Simulation summary

Compound; Space group; Theory; Remark; Result
PtNi5; P4/mmm; r²SCAN; -; "calculated density 11.77 g/cm3; average nearest-neighbour interatomic distance 2.474 Å; lattice parameter a 2.586 Å; c-axis lattice parameter 10.30 Å; mean Pt-site bond distance (CN = 12) 2.612 Å"
amorphous Hf0.71Ti0.29O2; -; r²SCAN+rVV10; a learned potential made the glass; mass density (ρ) 7.99 g/cm3
SnAgTb; P63mc, no. 186; r²SCAN; -; "calculated density 8.97 g/cm3; energy relative to the most stable decomposition products -85 meV per atom; total DOS at the Fermi energy 0.12 per eV per atom"
CaNiMoO4(O2); P-1; r²SCAN+U; -; "calculated density 4.54 g/cm3; energy relative to the most stable decomposition products 150 meV per atom"